Simulation summary

Ru₃Sn₄Sb₃ [#229] by r2SCAN => conventional cell volume (40 atoms) 829.2 Å³